## CaNb4O8 in Cm, v_O^×, O-rich conditions
DFT-r2SCAN results
energy of formation: 5.58 eV

## Ti6PdIn in Pm-3, v_In^×, relative to the pure elements, supercell of 32 atoms
MACE-MPA-0 (machine-learned potential) results
energy of formation: 2.73 eV

## BaSrV4N8 in P-31m, Va_N^×, N-rich conditions
DFT-r2SCAN results
energy of formation: 3.10 eV

## TaCo7 in Fm-3m, v_Ta^×, tantalum-rich, 32 atoms/cell
SevenNet-l3i5 (machine-learned potential) results
energy of formation: 0.99 eV

## DyFe4Cu3O12 in Im-3, v_Cu^×, relative to the pure elements, supercell of 40 atoms
DFT-r2SCAN results
remark: doubtful: it includes the strain energy of another functional's geometry
energy of formation: 1.14 eV

## YAgSnTe3 in P2_1/m, v_Te^× (next to 2 Sn and 3 Y), relative to the pure elements, supercell of 24 atoms
DFT-PBEsol results
energy of formation: 2.84 eV

## GeSi11 in P31m, neutral Si vacancy (site 5 of 5), 36-atom cell, Si-rich
SevenNet-l3i5 (machine-learned potential) results
energy of formation: 2.18 eV

## HfRhP in P31m, neutral Rh-on-P antisite (next to 3 Hf and 6 Rh), 27-atom cell, from the pure elements
DFT-r2SCAN results
energy of formation: 2.01 eV

## La8SiSb5 in I-4, v_La^× (9-fold site), relative to the pure elements, supercell of 28 atoms
MACE-MPA-0 (machine-learned potential) results
energy of formation: 1.65 eV

## Hf3Co2Ga4 in P3, Ga_Hf^×, relative to the pure elements, supercell of 27 atoms
DFT (LDA) results
remark: doubtful: it includes the strain energy of another functional's geometry
energy of formation: 1.79 eV

## BaNbNiAs2 in I-4m2, neutral Ba vacancy, 25-atom cell, from the pure elements
DFT-HSE06 results
remark: doubtful: it includes the strain energy of another functional's geometry
energy of formation: 2.09 eV

## NaTi2Cl6 in P-31m, Na_Ti^×, relative to the pure elements, supercell of 27 atoms
DFT-PBEsol results
remark: doubtful: it relaxed to a cell whose proportions differ from the given one's by over 8%
energy of formation: -0.33 eV

## TaW3S7Se in Pm, Se_S^× (site 2 of 7), relative to the pure elements, supercell of 24 atoms
PET-MAD-S 1.6 (machine-learned potential) results
remark: doubtful: it includes the strain energy of another functional's geometry
energy of formation: 0.48 eV

## LaPt2Ag3 in P6/mmm, v_La^×, relative to the pure elements, supercell of 36 atoms
DFT-PBEsol results
energy of formation: 5.10 eV

## ZnMnAsO in P4/nmm, v_As^×, relative to the pure elements, supercell of 32 atoms
DFT-HSE06 results
remark: doubtful: it includes the strain energy of another functional's geometry
energy of formation: -0.14 eV

## SrCoGe2 in R-3m, v_Ge^×, relative to the pure elements, supercell of 32 atoms
DFT-PBEsol results
energy of formation: 1.83 eV

## Cd4S3Se in P-4m2, v_Cd^× (next to 2 S and 2 Se), relative to the pure elements, supercell of 32 atoms
DFT-HSE06 results
remark: doubtful: it includes the strain energy of another functional's geometry
energy of formation: 4.68 eV

## Ti2WCu in P4/mmm, neutral Ti vacancy, 32-atom cell, from the pure elements
BEEF-vdW results
remark: doubtful: it includes the strain energy of another functional's geometry
energy of formation: 2.94 eV

## SrAgAl6 in P4/mmm, neutral Ag vacancy, 32-atom cell, from the pure elements
DFT (LDA) results
remark: doubtful: it includes the strain energy of another functional's geometry
energy of formation: 1.53 eV

## HfZr2S6 in P-3m1, neutral Zr-on-Hf antisite, 36-atom cell, from the pure elements
optB88-vdW results
remark: doubtful: it includes the strain energy of another functional's geometry
energy of formation: -0.20 eV

## AgSn2TeSe3 in R-3m, Ar_i^×, relative to the pure elements, supercell of 28 atoms
r²SCAN+SOC results
remark: doubtful: it includes the strain energy of another functional's geometry
energy of formation: 0.73 eV

## ZrTi3Pt4Si4 in Pm, neutral Pt vacancy (site 3 of 4), 24-atom cell, from the pure elements
DFT-PBEsol results
energy of formation: 3.14 eV

## ZrPtIn in F-43m, neutral Pt-on-In antisite, 24-atom cell, from the pure elements
DFT-HSE06 results
remark: doubtful: it includes the strain energy of another functional's geometry
energy of formation: 0.45 eV

## SrGa2Al6 in P4/mmm, neutral Al vacancy (site 3 of 3), 36-atom cell, from the pure elements
DFT-HSE06 results
remark: doubtful: it includes the strain energy of another functional's geometry
energy of formation: 0.82 eV

## YHfNi in P4/nmm, neutral Y interstitial, 24-atom cell, from the pure elements
BEEF-vdW results
remark: doubtful: it includes the strain energy of another functional's geometry
energy of formation: 2.32 eV

## In5Al3P3As5 in Pm, v_As^× (site 4 of 5), relative to the pure elements, supercell of 32 atoms
DFT-HSE06 results
remark: doubtful: it includes the strain energy of another functional's geometry
energy of formation: 3.86 eV

## double perovskite La2MnNiO6 in P2_1/c, v_O^× (site 1 of 3), relative to the pure elements, supercell of 40 atoms
r²SCAN+rVV10 results
energy of formation: 4.35 eV

## Ca8N4Se in I-4m2, Se_i^×, relative to the pure elements, supercell of 26 atoms
DFT (LDA) results
remark: doubtful: it includes the strain energy of another functional's geometry
energy of formation: -3.71 eV

## Sc2AsSe in P6_3/mmc, v_Sc^×, Sc-rich conditions
DFT-r2SCAN results
energy of formation: 2.46 eV

## Mg4Pt2GaSi in P-6m2, neutral Pt vacancy (next to 3 Ga), 32-atom cell, from the pure elements
DFT-PBEsol results
remark: doubtful
energy of formation: 3.86 eV

## Pt5S4Se6 in P-3m1, neutral S interstitial, 45-atom cell, from the pure elements
PET-MAD-S 1.6+D3(BJ) (machine-learned potential) results
energy of formation: 1.51 eV

## V3WMo4 in P4/mmm, Va_V^× (site 2 of 3), relative to the pure elements, supercell of 32 atoms
DFT-r2SCAN results
energy of formation: 4.11 eV